Simulation summary

Crystal	Space group	Case	Functional	Remark	Result
Ir2Mg2RhSnY3	Amm2, No. 38	-	r2SCAN	-	hyperbolic window width 0.00 eV; average interband ε₂ between 800 and 2500 nm 38
InLiMo3O8	P3m1, No. 156	Re_Mo	r2SCAN with HSE06 band edges	further charges may be stable	number of unpaired electrons (q = +1) 0.00; number of unpaired electrons (q = 0) 1
enargite-type Cu3PSe4 (110)/cubic InSb (100) interface	-	-	r2SCAN+rVV10	-	separation work 0.35 J m⁻²; shortest distance across the interface 2.56 Å; interface dipole Δ 0.12 eV
CaCd2P2	P-3m1, No. 164	positive charge carriers (holes)	HSE06 with spin–orbit coupling	-	peak thermoelectric power factor per relaxation time at 300 K 10 ×10¹⁰ W/(m K² s); peak thermoelectric power factor per relaxation time at 600 K 29 ×10¹⁰ W/(m K² s); peak thermoelectric power factor per relaxation time at 900 K 52 ×10¹⁰ W/(m K² s)